DFT results

When Ni3TiTe5 (P21/m) is calculated with r2SCAN+rVV10, the unit cell volume is 412.6 Å³, the number of atoms in the cell is 18 and the volume per atom is 22.92 Å³.

We ran r2SCAN meta-GGA on Na₂SnIr₂S₆ (C2/m, monoclinic) and found that its unit cell volume (Z = 2) is 449.5 Å³.

We ran r2SCAN meta-GGA on ScAuO (P4/nmm, tetragonal) and found that its unit cell volume (Z = 2) is 91.92 Å³.

When beta-SbO₂ (C2/c, monoclinic) is calculated with PET-MAD-S 1.6 (machine-learned potential), the unit cell volume (24 atoms) is 309.0 Å³ and the volume per atom is 12.87 Å³.

When Cu3Au-type NbIr₃ is calculated with r2SCAN meta-GGA, the unit cell volume is 59.29 Å³ and the number of formula units Z is 1.

When ScAlGe (Cmcm, orthorhombic) is calculated with PET-OMat-S (machine-learned potential), the unit cell volume (Z = 4) is 218.2 Å³.

When Zr3TiO8 (Ia-3) is calculated with HSE06 hybrid DFT, the unit cell volume is 1040 Å³ and the number of formula units Z is 8.

When YPtSb (F-43m) is calculated with DFT-LDA, the unit cell volume is 274.4 Å³ and the number of formula units Z is 4.

We ran r2SCAN+U on Cu3Fe4V6O24 (P-1) and found that its unit cell volume (37 atoms) is 459.2 Å³ and its volume per atom is 12.41 Å³.

We ran vdW-DF3-opt2 on Ti2Ga (P63/mmc) and found that its unit cell volume (Z = 2) is 94.68 Å³.

We ran r2SCAN meta-GGA on Ti₄GaGe₃Sb₃Te (P-4m2, tetragonal) and found that its unit cell volume (24 atoms) is 468.7 Å³.

When Y₄P₃F₃ (P2/m, monoclinic) is calculated with SevenNet-0 (machine-learned potential), the unit cell volume is 222.5 Å³ and the number of atoms in the cell is 10.

We ran SevenNet-l3i5 (machine-learned potential) on K₂Li₄LuScSb₄ (C2/m, monoclinic) and found that its unit cell volume is 641.9 Å³ and its number of atoms in the cell is 24.

When LuTcB₄ (P6/mmm, hexagonal) is calculated with r2SCAN meta-GGA, the unit cell volume is 58.02 Å³, the number of atoms in the cell is 6 and the volume per atom is 9.670 Å³.

We ran DFT (PBEsol) on SrCu₂O₄ (I4₁/a, tetragonal) and found that its unit cell volume (Z = 4) is 332.1 Å³.

We ran r2SCAN meta-GGA on Eu₂BN₂I (R-3m, rhombohedral) and found that its unit cell volume (hexagonal axes, 18 atoms) is 401.6 Å³.

When Mn₃Fe₂Co (Cmm2, orthorhombic) is calculated with r2SCAN meta-GGA (remark: doubtful: it relaxed to a cell whose proportions differ from the given one's by over 8%), the unit cell volume (Z = 2) is 158.4 Å³ and the volume per atom is 13.20 Å³.

When perovskite KCoF₃ is calculated with PET-OMat-S (machine-learned potential) (remark: not the ground state), the unit cell volume (5 atoms) is 70.01 Å³.

When Sc₇Ti (P-6m2, hexagonal) is calculated with PET-OMAD-S (machine-learned potential), the unit cell volume is 180.4 Å³, the number of atoms in the cell is 8 and the volume per atom is 22.55 Å³.

When Ba₆BiB₃S₁₂ (P2₁/c, monoclinic) is calculated with DFT-LDA, the unit cell volume (Z = 4) is 2084 Å³.

When Ni₇Si₂Sb (I4/mmm, tetragonal) is calculated with r2SCAN meta-GGA, the unit cell volume is 245.6 Å³, the number of atoms in the cell is 20 and the volume per atom is 12.28 Å³.

When Cr₈Ru (I4/mmm, tetragonal) is calculated with r2SCAN meta-GGA, the unit cell volume is 233.8 Å³ and the number of formula units Z is 2.

We ran HSE06 hybrid DFT on RbLi₂F₃ (I4/mmm, tetragonal) and found that its unit cell volume is 148.8 Å³ and its number of atoms in the cell is 12.

We ran r2SCAN+rVV10 on tetragonal Fe₂B (I4/mcm, tetragonal) and found that its unit cell volume (12 atoms) is 109.0 Å³.

We ran TM on VPt (P4/mmm) and found that its unit cell volume (2 atoms) is 27.81 Å³ and its volume per atom is 13.91 Å³.

When CsHg₂ (Imma, orthorhombic) is calculated with r2SCAN+rVV10, the unit cell volume (Z = 4) is 431.0 Å³.

We ran HSE06 hybrid DFT on LiBa₄CuO₄(CO₃)₂ (I-42m, tetragonal) and found that its unit cell volume is 508.0 Å³ and its number of formula units Z is 2.

We ran SevenNet-0 (machine-learned potential) on CrGa₂Sb₂ (Ibam, orthorhombic) and found that its unit cell volume (Z = 4) is 409.3 Å³.

When KSrBi (P4/nmm, tetragonal) is calculated with DFT (PBEsol), the unit cell volume (6 atoms) is 267.9 Å³.

We ran EAM (force field) on FePdNi₄ (C2/m, monoclinic) and found that its unit cell volume (12 atoms) is 141.3 Å³.

When SiSn (P-3m1, trigonal) is calculated with DFT (PBEsol), the unit cell volume is 105.9 Å³ and the number of formula units Z is 2.

We ran r2SCAN meta-GGA on Ni₂CuZn (P4/mmm, tetragonal) and found that its unit cell volume is 44.84 Å³ and its number of atoms in the cell is 4.